First-principles data

| formula | symmetry | system | functional | remark | result |
|---|---|---|---|---|---|
| BaSb on amorphous SiO2 | - | - | r2SCAN with HSE06 band edges | a learned potential made the glass; doubtful | hole barrier 6.35 eV |
| CaZnGe2N4 | I-4 | - | r2SCAN shifted to the HSE06 gap | - | onset of direct absorption at 1 per μm 3.15 eV; calculated onset above band gap 0.07 eV; onset of direct absorption at 10 per μm 4.48 eV; direct absorption at 589 nm 0.00 per μm; efficiency of an ideal solar cell 0.5 μm thick by direct absorption 3.2 % |
| Rh3Zn2Sb | P-3m1 | - | r2SCAN | - | states at Fermi level with spin-orbit coupling 0.45 per eV per atom |
| Sr(OH)Cl | P63mc | - | HSE06 | - | calculated band gap 6.59 eV |
| MgSc2S3 | P-3m1 | - | r2SCAN | - | volume 17.7 Å³ per atom |
| SrYF5 | C2/c | S on the F site (S_F), 4e site at (0, 0.88, 0.25), most favorable growth conditions for the defect | r2SCAN with HSE06 band edges | further charges may be stable | formation energy with Fermi level in mid gap 2.81 eV |
| Zr2MoAu | Fm-3m | biaxially strained by +3% in the (001) plane | PBEsol | without LO-TO splitting | highest zone-center phonon frequency 207 cm⁻¹ |
| MnInBr3 | Pnma | - | r2SCAN+U+rVV10 shifted to the HSE06 gap | - | refractive index at long wavelengths 2.22; electronic permittivity 4.92; refractive index at 589 nm 2.35; birefringence at long wavelengths 0.030; birefringence at 589 nm 0.072; onset of direct absorption at 1 per μm 2.87 eV |
| EuGdCuO4 | I4mm | - | r2SCAN | - | energy above hull 1 meV/atom; cohesive energy 5.74 eV/atom; density 8.08 g/cm³ |
| KLa2NbO6 | C2/m | biaxially strained by +1.5% in the (010) plane | GW (G0W0@HSE06) | - | calculated band gap 5.82 eV |
| SbB2NAs2 | Imm2 | - | PBEsol | - | formation energy 0.16 eV per atom |
| zinc monoxide (ZnO) | - | vacancy-mediated Zn self-diffusion, -2 charge state | r2SCAN | not checked against measurements | migration barrier (one hop, over the shortest distance, 3.21 Å) 0.97 eV |
| Ba4Ni3C5 | C2/m | - | r2SCAN | - | elastic constant (C11) 94.9 GPa; elastic constant (C12) 32.6 GPa; elastic constant (C13) 66.3 GPa; elastic constant (C22) 94.2 GPa; elastic constant (C23) 34.2 GPa; elastic constant (C33) 81.2 GPa |
| distorted perovskite calcium hafnium sulfide | - | antisite Hf on the Ca sublattice (Hf_Ca) | HSE06 | - | transition level above valence band (+2/+1) 2.26 eV; transition level below conduction band (+2/+1) 0.08 eV; transition level above valence band (+1/0) 2.32 eV; transition level below conduction band (+1/0) 0.02 eV |
| LaNiIn | P-62m | (11-21) surface, ending in half a plane of NiIn over 2 Ni | r2SCAN | - | work function 3.47 eV |
| indium trinitrate (In(NO3)3) | Cc | Mg on the In site (Mg_In) | r2SCAN with HSE06 band edges | further charges may be stable | unpaired electrons (charge 0) 1; unpaired electrons (charge -1) 0.00 |
| RbLiO | Pnma | T = 300 K | r2SCAN | - | lattice thermal conductivity 2.5 W/(m K); isotopically pure lattice thermal conductivity 2.6 W/(m K); lattice thermal conductivity in 100 nm grains 2.4 W/(m K); lattice thermal diffusivity 1.2 mm²/s; isochoric heat capacity 2.03 MJ/(m³ K); heat capacity weighted anharmonic linewidth percent of frequency 4.8 |
| Zr5BSb3 | P63/mcm | - | r2SCAN | - | states at the Fermi level 0.31 per eV per atom |
| Fm-3m ScSb(100) on P-3m1 Er2O2Se(01-11) | - | - | r2SCAN+rVV10 | this method failed a lab check: work of separation | work of separation 0.65 J/m² |
| Y3IrO6 | R-3 | Y self-interstitial (Y_i) | r2SCAN with HSE06 band edges | - | transition level above valence band (0/-1) 1.49 eV; transition level below conduction band (0/-1) 2.36 eV |
| C9H15CoNO7P2 | Cc | - | r2SCAN+rVV10 | - | elastic constant (C44) 7.2 GPa; elastic constant (C55) 18.1 GPa; elastic constant (C66) 11.5 GPa; elastic constant (C15) -0.2 GPa; elastic constant (C25) -2.8 GPa; elastic constant (C35) -5.3 GPa |
| Ca2RhVO6 | P21/c | - | r2SCAN | - | volume 10.9 Å³ per atom |
| Li2NpSnSe4 | P2/m | - | r2SCAN | - | mean Bader charge (Li) 0.91 e; mean Bader charge (Np) 1.87 e; mean Bader charge (Sn) 0.98 e; mean Bader charge (Se) -1.17 e |
| Al2PAs | R-3m | - | r2SCAN+D3(BJ) | - | hole mass (harmonic mean over directions) 0.199 m_e |
| Cu2BeGeS4 | I-42m | (001) surface plane, outermost layer half a layer of Cu, subsurface 2 S, from the bulk band edges | r2SCAN | - | surface electron affinity 3.82 eV |
| Am2O2Br | C2/m | - | r2SCAN | - | bulk modulus 57 GPa |
| BaY6Si3B6O24F2 | P3m1 | - | r2SCAN | - | highest phonon frequency 1247 cm-1; highest longitudinal phonon frequency at gamma 1240 cm-1; mean phonon frequency 507 cm-1; Debye temperature of the mean phonon frequency 972 K; widest phonon gap 25 cm-1; zero point energy 94.3 meV/atom |
| YZr4O9 | P1 | - | HSE06 | - | electronic permittivity 6.20; refractive index 2.49; birefringence 0.742; reflectance below the gap 0.182; electronic polarisability 26.0 Å³ per formula unit |
| InSbSe4 | P2/m | - | r2SCAN+rVV10 | - | interband ε2 (0.5 eV) 2.3; interband ε2 (0.75 eV) 6.3; interband ε2 (1 eV) 8.5; interband ε2 (1.25 eV) 8.0; interband ε2 (1.5 eV) 8.5; interband ε2 (2 eV) 4.3 |
| SrYGa2 | Amm2 | - | MS2 | - | mean Fermi velocity 2.778 10⁵ m/s |
| Cd6ZnTe7 | R3m | - | PET-OMat-S (machine-learned potential) | - | lowest optical phonon at the zone centre (negative if imaginary) 16.61 cm⁻¹; mean lattice thermal conductivity at 300 K 3.543 W/(m K); lattice thermal conductivity across the c axis at 300 K 3.418 W/(m K); lattice thermal conductivity along the c axis at 300 K 3.794 W/(m K); mean lattice thermal conductivity at 300 K with a single isotope of each element 3.584 W/(m K) |
| kesterite-type Ag2ZnGeS4 | - | - | AMSET without the carriers' screening of phonons (r2SCAN's bands fitted to HSE06's, with spin-orbit coupling) | - | share of polar phonons in the pure crystal's scattering of holes at 900 K 86 %; ratio of the best axis's peak power factor with holes at 900 K by AMSET to the worst axis's at that doping 1.6; peak power factor with holes at 900 K by AMSET along the best axis 12.4 μW/(cm K²); conductivity with 10¹⁹ holes per cm³ at 900 K by AMSET 4 S/cm; mobility with 10¹⁹ holes per cm³ at 900 K by AMSET 2 cm²/(V s) |